First-principles data

C9H11Cl2NO2 in C2/m | r²SCAN+rVV10 shifted to the HSE06 gap | direct absorption onset at α = 1 μm⁻¹: 6.27 eV | calculated onset energy in excess of the band gap E_g: 0.11 eV | direct absorption onset at α = 10 μm⁻¹: 6.90 eV | absorption coefficient at 589 nm from direct transitions: 0.00 per μm | maximum theoretical PV efficiency for a 0.5-micrometer-thick absorber (direct absorption only): 0.0 %
Tl3AtF2 in P2_1/m | r²SCAN shifted to the HSE06 gap+SOC | static index of refraction (electronic only): 2.50 | high-frequency dielectric constant: 6.27 | index of refraction n for 589 nm light: 2.90 | double refraction at long wavelengths: 0.106 | birefringence at 589 nm: 0.228 | direct absorption onset at α = 1 μm⁻¹: 2.34 eV
(101)-oriented CuSrTeF surface in P4/nmm, outermost layer Sr, subsurface CuF | r2SCAN | energy of occupied surface states above the valence band maximum: 0.19 eV | E_CBM − E_SS (lowest unoccupied surface state): 0.45 eV | half the trace of the surface stress tensor (tensile positive): 0.0 N/m
(01-12)-oriented Ga4Co3 surface in R-3m, outermost layer Co, subsurface 2 Ga | r2SCAN | E_vac − E_F: 4.5 eV
BaBe2BO3F3 in P6_3 | r2SCAN | B/G: 1.55 | longitudinal sound velocity: 5.84 km s⁻¹ | shear wave velocity: 3.44 km s⁻¹ | average speed of sound: 3.81 km s⁻¹ | Θ_D: 499 K | κ_min: 1.4 W/mK
amorphous As34Ge15Se51 | r²SCAN+rVV10 (remark: a learned potential made the glass; this method failed its lab check; its conductivities tend to be low) | κ_AF at 600 K: 0.152 W/mK
HfB12(111) (Fm-3m) on a Mg3Sb2(0001) (P-3m1) substrate | r²SCAN+rVV10 with HSE06 band edges (remark: this method failed a lab check: a barrier's change between two metals on one substrate) | electron injection barrier: 0.46 eV
NaSbTe2 in R-3m | r²SCAN+rVV10 | shear modulus μ: 20 GPa | Young's modulus E: 51 GPa